Calculated properties

Au2 Hf1 Pd6 (P42/mnm)
functional: r2SCAN
unscreened plasma energy of free electrons: 4.72 eV
least unscreened plasma energy over polarisations: 3.87 eV
plasmonic quality −ε1/ε2 at 633 nm: 0.11
sunlight absorbed by an opaque piece: 40 %
daylight through a 10 nm film: 24 %
width of hyperbolic range: 0.00 eV

Cr4GaC2As (P-6m2)
functional: r2SCAN
remark: metallic, and in good metals electrons carry most of the heat
bulk over shear modulus: 1.65
longitudinal sound speed: 6.39 km/s
transverse sound speed: 3.70 km/s
mean sound speed: 4.11 km/s
Debye temperature: 535 K
minimum lattice thermal conductivity: 1.5 W/(m K)